DFT results

When the KSb0.75Nb0.25O3/NaTaO3 heterojunction, pseudomorphic on NaTaO3(001) is calculated with a dielectric-dependent hybrid + spin-orbit coupling, the valence band lineup (KSb0.75Nb0.25O3 measured from NaTaO3) is -0.281 eV, the theoretical band gap Eg of KSb0.75Nb0.25O3 is 3.793 eV and the theoretical band gap Eg of NaTaO3 is 4.481 eV.
We ran r2SCAN meta-GGA on silicon aluminum oxynitride glass (Si0.95Al0.05O1.364N0.407) (remark: a learned potential made the glass) and found that its energy of formation (E_form) is -2.414 eV/atom.
When K2GeF6 in P6_3mc is calculated with r2SCAN+rVV10, the modulus of rigidity is 18 GPa and the elastic modulus is 45 GPa.
When CaHf(BO3)2 in R-3 is calculated with r2SCAN meta-GGA, the cohesive energy per atom with spin-orbit coupling (SOC) is 6.95 eV/atom.